Task: estimate the r2SCAN with spin–orbit coupling result for conduction electrons in tetragonal CdBaPF in P4/nmm, #129.
Answer: Seebeck coefficient (1e+18 cm⁻³ doping, 600 K) -467 uV/K, Seebeck coefficient (1e+19 cm⁻³ doping, 600 K) -273 uV/K and Seebeck coefficient (1e+20 cm⁻³ doping, 600 K) -106 uV/K

Q: What does HSE06 with spin–orbit coupling give for conduction electrons in trigonal Sr2CN2F2 in P-3m1, #164?
A: The Seebeck coefficient (1e+18 cm⁻³ doping, 600 K) is -525 uV/K, the Seebeck coefficient (1e+19 cm⁻³ doping, 600 K) is -328 uV/K, the Seebeck coefficient (1e+20 cm⁻³ doping, 600 K) is -148 uV/K and the Seebeck coefficient (1e+21 cm⁻³ doping, 600 K) is -38 uV/K.

Q: What does HSE06 with spin–orbit coupling give for holes in AgAuTe in C2/m?
A: The Seebeck coefficient (1e+18 cm⁻³ doping, 600 K) is 11 uV/K, the Seebeck coefficient (1e+19 cm⁻³ doping, 600 K) is 11 uV/K, the Seebeck coefficient (1e+20 cm⁻³ doping, 600 K) is 13 uV/K and the Seebeck coefficient (1e+21 cm⁻³ doping, 600 K) is 27 uV/K.

Task: estimate the HSE06 with spin–orbit coupling result for conduction electrons in wurtzite Ge0.5Si0.5.
Answer: Seebeck coefficient (1e+18 cm⁻³ doping, 600 K) -686 uV/K, Seebeck coefficient (1e+19 cm⁻³ doping, 600 K) -488 uV/K, Seebeck coefficient (1e+20 cm⁻³ doping, 600 K) -293 uV/K and Seebeck coefficient (1e+21 cm⁻³ doping, 600 K) -114 uV/K

Task: estimate the r2SCAN with spin–orbit coupling result for holes in Ruddlesden-Popper Ba2SnO4 in I4/mmm.
Answer: Seebeck coefficient (1e+18 cm⁻³ doping, 600 K) 806 uV/K, Seebeck coefficient (1e+19 cm⁻³ doping, 600 K) 608 uV/K, Seebeck coefficient (1e+20 cm⁻³ doping, 600 K) 410 uV/K and Seebeck coefficient (1e+21 cm⁻³ doping, 600 K) 215 uV/K

Task: estimate the HSE06 with spin–orbit coupling result for conduction electrons in monoclinic ScY3S6 in P2_1/m, #11.
Answer: Seebeck coefficient (1e+18 cm⁻³ doping, 600 K) -562 uV/K, Seebeck coefficient (1e+19 cm⁻³ doping, 600 K) -364 uV/K, Seebeck coefficient (1e+20 cm⁻³ doping, 600 K) -174 uV/K and Seebeck coefficient (1e+21 cm⁻³ doping, 600 K) -36 uV/K

Q: What does HSE06 with spin–orbit coupling give for holes in Na2UTe2O10 in C2/m (remark: The holes are so heavy that they may hop rather than move in bands, which the calculation assumes)?
A: The Seebeck coefficient (1e+18 cm⁻³ doping, 600 K) is 853 uV/K, the Seebeck coefficient (1e+19 cm⁻³ doping, 600 K) is 654 uV/K, the Seebeck coefficient (1e+20 cm⁻³ doping, 600 K) is 456 uV/K and the Seebeck coefficient (1e+21 cm⁻³ doping, 600 K) is 257 uV/K.

Task: estimate the HSE06 with spin–orbit coupling result for conduction electrons in monoclinic PdNi3Ti2HfAs4 in Pm, #6.
Answer: Seebeck coefficient (1e+18 cm⁻³ doping, 600 K) -15 uV/K, Seebeck coefficient (1e+19 cm⁻³ doping, 600 K) -16 uV/K, Seebeck coefficient (1e+20 cm⁻³ doping, 600 K) -25 uV/K and Seebeck coefficient (1e+21 cm⁻³ doping, 600 K) -57 uV/K

Task: estimate the HSE06 with spin–orbit coupling result for p-type carriers in alpha-ZnCl2.
Answer: Seebeck coefficient (1e+18 cm⁻³ doping, 600 K) 770 uV/K, Seebeck coefficient (1e+19 cm⁻³ doping, 600 K) 572 uV/K, Seebeck coefficient (1e+20 cm⁻³ doping, 600 K) 376 uV/K and Seebeck coefficient (1e+21 cm⁻³ doping, 600 K) 193 uV/K

Q: What does r2SCAN with spin–orbit coupling give for conduction electrons in orthorhombic Ba3P4 in Fdd2, #43 (remark: The undoped crystal's own electrons and holes change the coefficient by 10 μV/K or more up to 10¹⁸ per cm³ at 600 K and up to 10¹⁹ at 900 K, and the second set's often at heavier doping and lower temperature too. Those values hang on the gap, and on giving electrons and holes the same relaxation time. r2SCAN usually makes a gap too narrow. HSE06 gives these bands a gap of 1.09 eV)?
A: The Seebeck coefficient (1e+18 cm⁻³ doping, 600 K) is -588 uV/K, the Seebeck coefficient (1e+19 cm⁻³ doping, 600 K) is -406 uV/K, the Seebeck coefficient (1e+20 cm⁻³ doping, 600 K) is -224 uV/K and the Seebeck coefficient (1e+21 cm⁻³ doping, 600 K) is -81 uV/K.

Q: What does r2SCAN with spin–orbit coupling give for conduction electrons in tetragonal CrAg3O4Cl in P4/nmm, #129 (remark: The undoped crystal's own electrons and holes change the coefficient by 10 μV/K or more up to 10¹⁸ per cm³ at 900 K, and the second set's often at heavier doping and lower temperature too. Those values hang on the gap, and on giving electrons and holes the same relaxation time. r2SCAN usually makes a gap too narrow. HSE06 gives these bands a gap of 2.25 eV)?
A: The Seebeck coefficient (1e+18 cm⁻³ doping, 600 K) is -720 uV/K, the Seebeck coefficient (1e+19 cm⁻³ doping, 600 K) is -522 uV/K, the Seebeck coefficient (1e+20 cm⁻³ doping, 600 K) is -326 uV/K and the Seebeck coefficient (1e+21 cm⁻³ doping, 600 K) is -145 uV/K.

Q: What does r2SCAN with spin–orbit coupling give for conduction electrons in monoclinic C2H3CuN4S in P2_1/c, #14 (remark: The electrons are so heavy that they may hop rather than move in bands, which the calculation assumes)?
A: The Seebeck coefficient (1e+18 cm⁻³ doping, 600 K) is -808 uV/K, the Seebeck coefficient (1e+19 cm⁻³ doping, 600 K) is -610 uV/K, the Seebeck coefficient (1e+20 cm⁻³ doping, 600 K) is -411 uV/K and the Seebeck coefficient (1e+21 cm⁻³ doping, 600 K) is -210 uV/K.